## BaPd2AuP (No. 129)
r²SCAN results
volume of the unit cell: 206.5 Å³
number of atoms in the cell: 10

## Al2TeS2 (No. 109)
r2SCAN+rVV10 results
volume of the unit cell (20 atoms): 503.4 Å³

## GeO2 (No. 137)
PBE+D3 results
volume of the unit cell: 71.59 Å³
number of formula units Z: 2

## NbW (No. 129)
r²SCAN results
volume of the unit cell (Z = 4): 134.8 Å³